Computed values

[a dielectric-dependent hybrid+SOC] β-Al0.5In0.25Ga1.25O3/β-Al1.5In0.25Ga0.25O3 on β-Al0.5In0.25Ga1.25O3(010) (remark: this method failed a lab check: barrier for holes): valence band lineup (β-Al0.5In0.25Ga1.25O3 measured from β-Al1.5In0.25Ga0.25O3) = 0.269 eV
[HSE06+SOC] Cd0.4375Mg0.5625Se/In0.4375Al0.5625As on InP(110): valence band lineup (Cd0.4375Mg0.5625Se measured from In0.4375Al0.5625As) = -1.097 eV, calculated energy gap of Cd0.4375Mg0.5625Se = 2.458 eV, calculated energy gap of In0.4375Al0.5625As = 1.497 eV
[a dielectric-dependent hybrid+SOC] β-AlInxGa1−xO3 (x = 0.25)/β-(AlxGa1−x)2O3 (x = 0.125) on β-Al0.25Ga1.75O3(−201) (remark: this method failed a lab check: barrier for holes): valence band lineup (β-AlIn0.25Ga0.75O3 measured from β-Al0.25Ga1.75O3) = -0.021 eV
[a dielectric-dependent hybrid+SOC] β-Al0.75Ga1.25O3/β-AlIn0.5Ga0.5O3 on β-Al0.75Ga1.25O3(010) (remark: this method failed a lab check: barrier for holes): valence band lineup (β-Al0.75Ga1.25O3 measured from β-AlIn0.5Ga0.5O3) = 0.111 eV
[a dielectric-dependent hybrid+SOC] β-(AlxGa1−x)2O3 (x = 0.25)/β-(AlxGa1−x)2O3 (x = 0.375) on β-Al1.25In0.25Ga0.5O3(001) (remark: this method failed a lab check: barrier for holes): valence band lineup (β-Al0.5Ga1.5O3 measured from β-Al0.75Ga1.25O3) = 0.086 eV
[a dielectric-dependent hybrid+SOC] β-(InxGa1−x)2O3 (x = 0.125)/β-Ga2O3 on β-In0.25Ga1.75O3(001) (remark: this method failed a lab check: barrier for holes): valence band lineup (β-In0.25Ga1.75O3 measured from β-Ga2O3) = -0.046 eV
[a dielectric-dependent hybrid+SOC] KTaxNb1−xO3 (x = 0.5)/KNbO3 on SrTiO3(001): valence band lineup (KTa0.5Nb0.5O3 measured from KNbO3) = -0.0914 eV, calculated energy gap of KTa0.5Nb0.5O3 = 3.38 eV, calculated energy gap of KNbO3 = 2.98 eV
[HSE06+SOC] In0.125Al0.5625Ga0.3125N/InxGa1−xN (x = 0.125) on GaN(10−10) (remark: this method failed a lab check: barrier for holes): valence band lineup (In0.125Al0.5625Ga0.3125N measured from In0.125Ga0.875N) = -0.464 eV